First-principles data

Within DFT-r2SCAN, Ta8SiGe3 [P422] is found to have a volume of the conventional unit cell of 198.6 Å³ and a number of formula units Z of 1.
Within DFT-PBEsol, HgMgSe10 [C2/m] is found to have a volume of the conventional unit cell of 584.4 Å³ and a number of formula units Z of 2.
Within PET-MAD-S 1.6 (machine-learned potential), Zn5PbSTe5 [P3m1] is found to have a volume of the conventional unit cell of 351.5 Å³, a number of atoms in the cell of 12 and a volume per atom of 29.29 Å³.
Within PET-OMat-S (machine-learned potential), RuNbB [P-62m] is found to have a volume of the conventional unit cell (9 atoms) of 112.0 Å³.
Within MS-PBEl, CdAg3 [Pm-3m] is found to have a volume of the conventional unit cell (Z = 1) of 71.58 Å³.
HgZnS2 [R3m] was studied in Stillinger-Weber (force field), where its volume of the conventional unit cell (hexagonal axes) equals 267.8 Å³ and its number of formula units Z equals 3.
PbSbO2I [Cmcm] was studied in DFT-r2SCAN, where its volume of the conventional unit cell equals 444.4 Å³ and its number of atoms in the cell equals 20.
delta1-molybdenum mononitride was studied in DFT-PBEsol, where its volume of the conventional unit cell equals 19.83 Å³ and its number of formula units Z equals 1.
ZnSiO3 (zinc metasilicate) [C2/m] was studied in DFT (LDA), where its volume of the conventional unit cell (Z = 4) equals 184.5 Å³ and its volume per atom equals 9.224 Å³.
Within DFT-HSE06, Pb2CdSnTe4 [R3m] is found to have a volume of the conventional unit cell (hexagonal axes) of 773.8 Å³, a number of atoms in the cell of 24 and a volume per atom of 32.24 Å³.
1T-platinum disulphide was studied in rev-vdW-DF2, where its volume of the conventional unit cell equals 54.75 Å³ and its number of atoms in the cell equals 3.
Within DFT-HSE06, Al3GaN2AsP [Cm] is found to have a volume of the conventional unit cell of 246.1 Å³, a number of atoms in the cell of 16 and a volume per atom of 15.38 Å³.
Within DFT-r2SCAN, RhAlF6 [R-3] is found to have a volume of the conventional unit cell (hexagonal axes) of 266.7 Å³ and a number of atoms in the cell of 24.
InCuHf [P-62m] was studied in DFT-PBEsol, where its volume of the conventional unit cell equals 158.7 Å³, its number of atoms in the cell equals 9 and its volume per atom equals 17.63 Å³.
Within r2SCAN+U, Co2Fe6VO20P3 [P1] is found to have a volume of the conventional unit cell of 362.9 Å³ and a number of formula units Z of 1.
Within DFT-PBEsol, VLaN2 [P3121] is found to have a volume of the conventional unit cell of 174.2 Å³ and a number of atoms in the cell of 12.
TiNiAgAl [F-43m] was studied in vdW-DF-cx, where its volume of the conventional unit cell (Z = 4) equals 230.1 Å³.
Within DFT (LDA), InCd2N [Cmcm] (remark: doubtful: it relaxed to a cell whose proportions differ from the given one's by over 8%) is found to have a volume of the conventional unit cell of 290.9 Å³ and a number of atoms in the cell of 16.
Within HSEsol, LaCu2 [P6/mmm] is found to have a volume of the conventional unit cell of 61.08 Å³, a number of formula units Z of 1 and a volume per atom of 20.36 Å³.
CuAl [P-6m2] was studied in DFT-PBEsol, where its volume of the conventional unit cell equals 26.61 Å³ and its number of formula units Z equals 1.
Within PET-MAD-S 1.6 (machine-learned potential), Au4AgIn [C2/m] is found to have a volume of the conventional unit cell (12 atoms) of 220.2 Å³ and a volume per atom of 18.35 Å³.
Within r2SCAN+rVV10, Zr2NiTe4 [Cm] is found to have a volume of the conventional unit cell of 365.3 Å³ and a number of atoms in the cell of 14.
MgSr2TeO6 [C2/m] was studied in r2SCAN+rVV10, where its volume of the conventional unit cell (Z = 2) equals 246.4 Å³.
SnAl2SrO6 [Imm2] was studied in MACE-MPA-0 (machine-learned potential), where its volume of the conventional unit cell equals 218.0 Å³ and its number of atoms in the cell equals 20.